Simulation summary

Crystal & Symmetry & Theory & Result \\
\hline
RuCo3Si4 & R3 & MACE-MPA-0 (machine-learned potential) & unit-cell volume (hexagonal axes, 24 atoms) 274.1 Å³; volume per atom 11.42 Å³ \\
Ru$_{3}$S$_{5}$F$_{2}$ & P2$_{1}$ & r2SCAN+rVV10 & unit-cell volume 1165 Å³; number of atoms in the cell 80 \\
Cs2Ag2TiTe4 & C222 & DFT-LDA & unit cell volume 577.0 Å³; number of atoms in the cell 18 \\
CoTaO4 & P2/c & r2SCAN meta-GGA & volume of the conventional unit cell (Z = 2) 120.1 Å³; volume per atom 10.01 Å³ \\
tetragonal perovskite BTO & - & MACE-MPA-0 (machine-learned potential) & volume of the conventional unit cell (Z = 1) 67.18 Å³ \\
Ta5Re4Ni & P4/m & r2SCAN meta-GGA & cell volume V 317.6 Å³; number of atoms in the cell 20; volume per atom 15.88 Å³ \\
Ag$_{2}$PS$_{3}$ (silver hexathiohypodiphosphate) & C2/m & r2SCANh & unit cell volume 555.4 Å³; number of atoms in the cell 24 \\
Ti2N & P-3m1 & r2SCAN meta-GGA & unit-cell volume 36.99 Å³; number of atoms in the cell 3 \\
PtSnO4 & P2/m & r2SCAN meta-GGA & unit cell volume (Z = 4) 306.0 Å³; volume per atom 12.75 Å³ \\
double perovskite bismuth nickel manganese oxide & P2$_{1}$/c & r2SCAN meta-GGA & volume of the unit cell 230.0 Å³; number of formula units Z 2 \\
BaScGa & P4/nmm & DFT (PBEsol) & volume of the unit cell 176.6 Å³; number of atoms in the cell 6; volume per atom 29.43 Å³ \\
MgI2 & Cmce & r2SCAN+rVV10 & cell volume V 418.6 Å³; number of formula units Z 4 \\
GeBi$_{2}$Te$_{4}$ & I$\bar{4}$m2 & PET-OMAD-S (machine-learned potential) & volume of the conventional unit cell 452.2 Å³; number of formula units Z 2 \\
LiAuHg$_{4}$In$_{2}$S$_{8}$ & Pm & DFT (PBEsol) & unit-cell volume 387.1 Å³; number of atoms in the cell 16 \\
Nb$_{2}$Ru & P$\bar{3}$m1 & r2SCAN meta-GGA & unit-cell volume 98.16 Å³; number of atoms in the cell 6 \\
LaAg$_{2}$GaAl & P4/nmm & r2SCAN meta-GGA & unit cell volume (Z = 2) 213.2 Å³; volume per atom 21.32 Å³ \\
NiTi$_{7}$O$_{16}$ & P2$_{1}$/m & r2SCAN+U & unit cell volume (48 atoms) 539.5 Å³ \\
Ruddlesden-Popper Sr2ZrO4 & I4/mmm & DFT (PBEsol) & volume of the conventional unit cell (Z = 2) 214.0 Å³ \\
Hg$_{2}$BC$_{2}$ & I4/mmm & HSE06 hybrid DFT & unit cell volume 138.3 Å³; number of atoms in the cell 10 \\
YPo & Fm$\bar{3}$m & optB86b-vdW & cell volume V (8 atoms) 248.9 Å³ \\
Mg6Ni5Cu & Cmmm & r2SCAN meta-GGA & cell volume 335.3 Å³; number of formula units Z 2; volume per atom 13.97 Å³ \\
Li$_{2}$BaF$_{4}$ & P2 & r2SCAN meta-GGA & volume of the unit cell (Z = 2) 163.9 Å³ \\
LiSeS$_{7}$ & Cm & rVV10 & unit cell volume (Z = 2) 394.1 Å³ \\
MgZn$_{3}$S$_{4}$ & I$\bar{4}$2m & DFT (PBEsol) & cell volume V 320.7 Å³; number of formula units Z 2 \\